Computed values

Calculations on AlGaAs (Al fraction 0.4375)/AlAsP (P fraction 0.125) (substrate: GaAs(001)) with HSE06 with spin–orbit coupling yield an electron barrier from the first layer into the second of -0.326 eV, a hole barrier from the first layer into the second of 0.384 eV, a calculated first layer's gap of 1.916 eV and a calculated second layer's gap of 1.974 eV. Calculations on Ba1 La2 Mg3 (P4/mmm) with DFT (r2SCAN) yield a shear modulus of 16.5 GPa, a Young's modulus of 41.0 GPa, a Poisson ratio of 0.24, a density of 3.90 g/cm³, a hydrostatic bulk modulus of 26.6 GPa and a universal anisotropy index of 2.3. Calculations on Ba1 O3 Sn2 (C2/c) with DFT (r2SCAN) yield an energy above hull of 83 meV/atom, a cohesive energy of 4.82 eV/atom, a density of 5.60 g/cm³ and a formation energy with spin-orbit coupling of -1.963 eV/atom. Calculations on a dilute Cu solute in AlB2-type MnB2 (P6/mmm) with DFT (r2SCAN) (remark: it replaces Mn; with a chemical potential of -0.86 eV for the replaced atom) yield a heat of solution from its element of 1.68 eV.